First-principles data

## Y5TiP6 (C2/m)
r²SCAN results
modulus of elasticity in shear: 67.5 GPa
Young's modulus: 164 GPa
ν: 0.22
ρ_calc: 4.37 g/cm^3
inverse volume compressibility: 95.9 GPa
universal elastic anisotropy index: 0.41